Computed values

| crystal | symmetry | method | remark | bulk over shear modulus | longitudinal sound speed [km/s] | transverse sound speed [km/s] | mean sound speed [km/s] | Debye temperature [K] | minimum lattice thermal conductivity [W/(m K)] |
|---|---|---|---|---|---|---|---|---|---|
| BaMgInSn$_{2}$ | I-4m2, no. 119 | r²SCAN | metallic, and in good metals electrons carry most of the heat | 2.90 | 3.21 | 1.56 | 1.75 | 167 | 0.36 |
| Sr$_{2}$CaSnO | P4/mmm, no. 123 | r²SCAN+rVV10 | metallic, and in good metals electrons carry most of the heat | 1.22 | 4.95 | 3.10 | 3.41 | 346 | 0.72 |
| Mn$_{6}$O$_{11}$F | Amm2, no. 38 | r²SCAN+U | metallic, and in good metals electrons carry most of the heat | 2.10 | 8.45 | 4.56 | 5.09 | 715 | 2.2 |
| AgFe(SO$_{4}$)$_{2}$ | C2/m, no. 12 | r²SCAN+U | - | 1.94 | 4.59 | 2.54 | 2.83 | 361 | 0.99 |
| Sc$_{4}$PS$_{2}$ | Cmcm, no. 63 | r²SCAN | metallic, and in good metals electrons carry most of the heat | 2.01 | 6.93 | 3.79 | 4.23 | 475 | 1.1 |
| BaPt$_{2}$B | Ima2, no. 46 | r²SCAN | metallic, and in good metals electrons carry most of the heat | 3.38 | 3.49 | 1.61 | 1.81 | 195 | 0.49 |
| spinel CoRh$_{2}$S$_{4}$ | - | r²SCAN | - | 2.04 | 5.63 | 3.06 | 3.42 | 396 | 0.99 |
| Mn$_{2}$Ni$_{9}$Bi | P4/mmm, no. 123 | r²SCAN | metallic, and in good metals electrons carry most of the heat | 2.17 | 5.33 | 2.85 | 3.18 | 413 | 1.2 |
| HfZrTa4 | F-43m | r²SCAN | metallic, and in good metals electrons carry most of the heat | 7.22 | 3.60 | 1.23 | 1.40 | 153 | 0.46 |
| AgInZrTe$_{3}$ | P2$_{1}$/m, no. 11 | r²SCAN+rVV10 | - | 1.91 | 2.89 | 1.60 | 1.78 | 173 | 0.36 |
| AgAs3O8 | C2/m | r²SCAN | - | 1.75 | 4.12 | 2.35 | 2.61 | 329 | 0.88 |
| Sr2Ir2Zn3Ga | Cm | r²SCAN | metallic, and in good metals electrons carry most of the heat | 2.24 | 3.35 | 1.77 | 1.98 | 213 | 0.50 |